First-principles data

Compound; Space group; Case; Theory; Remark; Result
HfTa3C4; P4/mmm, No. 123; -; PET-OMAD-S (machine-learned potential); -; "G_Hill 161.8 GPa; E_Hill 408.7 GPa; stiffness matrix element C11 494.2 GPa; stiffness matrix element C12 255.5 GPa; stiffness matrix element C13 110.3 GPa; stiffness matrix element C33 650.6 GPa"
ordered Nb0.5Ta0.5Mo; Cmmm, No. 65; -; PET-OMat-S (machine-learned potential); -; "G_Hill 59.15 GPa; E_Hill 162.6 GPa; Poisson's ratio from the Hill-averaged bulk and shear moduli 0.374; longitudinal wave speed cL in a polycrystal 5.073 km s⁻¹; aggregate shear-wave velocity VS 2.275 km s⁻¹; θD from the mean sound velocity 297.6 K"
ZnCdBeTe3; P3m1, No. 156; -; PET-OMAD-S (machine-learned potential); -; "G_Hill 20.34 GPa; E_Hill 53.33 GPa; stiffness matrix element C11 74.52 GPa; stiffness matrix element C12 29.94 GPa; stiffness matrix element C13 30.08 GPa; stiffness matrix element C33 96.25 GPa"
InAlN2; P3m1; -0.8% biaxial strain in the (0001) plane; GGA-PBEsol; -; "G_Hill 76.11 GPa; E_Hill 198.5 GPa; stiffness matrix element C11 272.4 GPa; stiffness matrix element C12 116.7 GPa; stiffness matrix element C13 99.40 GPa"
SnV2PbO6; Fm-3m, No. 225; -; PET-OMat-S (machine-learned potential); -; "G_Hill 51.65 GPa; E_Hill 140.3 GPa; stiffness matrix element C11 200.8 GPa; stiffness matrix element C12 147.0 GPa; stiffness matrix element C44 79.83 GPa; Poisson's ratio from the Hill-averaged bulk and shear moduli 0.358"
MoW2Ta; Pmmm, No. 47; -; PET-OMAD-S (machine-learned potential); -; "G_Hill 96.23 GPa; E_Hill 256.9 GPa; Poisson's ratio from the Hill-averaged bulk and shear moduli 0.335; longitudinal wave speed cL in a polycrystal 4.813 km s⁻¹; aggregate shear-wave velocity VS 2.399 km s⁻¹; θD from the mean sound velocity 318.0 K"
Mo2WTa; P2/m, No. 10; -; MACE-MPA-0 (machine-learned potential); -; "G_Hill 115.6 GPa; E_Hill 309.4 GPa; Poisson's ratio from the Hill-averaged bulk and shear moduli 0.339; longitudinal wave speed cL in a polycrystal 5.793 km s⁻¹; aggregate shear-wave velocity VS 2.861 km s⁻¹; θD from the mean sound velocity 376.6 K"
SnTi2Ba3O9; Cmm2, No. 35; -; rigid-ion Morse (force field); doubtful; "G_Hill 89.31 GPa; E_Hill 225.8 GPa; Poisson's ratio from the Hill-averaged bulk and shear moduli 0.264; longitudinal wave speed cL in a polycrystal 6.572 km s⁻¹; aggregate shear-wave velocity VS 3.721 km s⁻¹; θD from the mean sound velocity 521.0 K"